When C6Cl6 (space group P21/c) is calculated with PET-OMat-S+D3(BJ) (machine-learned potential), the unit cell volume is 451.5 Å³ and the number of formula units Z is 2.

We ran EAM (force field) on Co2PtNi4 (space group Imm2) and found that its volume of the unit cell (Z = 2) is 159.3 Å³ and its volume per atom is 11.38 Å³.

We ran r²SCAN on ZnMgSiGeP4 (space group I-4) and found that its cell volume is 327.4 Å³, its number of formula units Z is 2 and its volume per atom is 20.46 Å³.

When Ni3Rh2 (space group Immm) is calculated with GGA-PBEsol, the cell volume is 117.3 Å³, the number of atoms in the cell is 10 and the volume per atom is 11.73 Å³.

We ran PET-MAD-S 1.6 (machine-learned potential) on BaCF (space group C2/m) and found that its unit cell volume (Z = 4) is 258.2 Å³.

When Ir2GeB2 (space group I4/mmm) is calculated with GGA-PBEsol, the unit cell volume (10 atoms) is 115.7 Å³.

We ran r²SCAN on Ta2O5 (ditantalum pentoxide) (space group Pbam) and found that its unit-cell volume (Z = 2) is 241.5 Å³ and its volume per atom is 17.25 Å³.

We ran r2SCAN+rVV10 on NbRbSe2 (space group P21/m) and found that its unit cell volume is 194.2 Å³, its number of atoms in the cell is 8 and its volume per atom is 24.28 Å³.